BaSrNH (space group P3m1) by DD-RSH-CAM with spin-orbit coupling → computed band-gap energy 3.19 eV